Simulation summary

## In4 Ir1 Ni1 Y2 [No. 38]
r2SCAN results
energy above hull: 8 meV/atom
cohesive energy: 4.30 eV/atom
states at Fermi level: 0.55 per eV per atom
unenhanced Sommerfeld coefficient: 10.40 mJ/(mol K²)
density: 8.69 g/cm³
formation energy with spin-orbit coupling: -0.602 eV/atom